DFT (r2SCAN) run on cubic Sc₆Rh₈Ir₈Ge₇ (space group Fm3̄m, no. 225) finished: conventional cell volume = 1798 Å³, number of atoms in the cell = 116
DFT (r2SCAN) run on CrB-type CaSi (space group Cmcm, no. 63) finished: conventional cell volume = 189.6 Å³, number of atoms in the cell = 8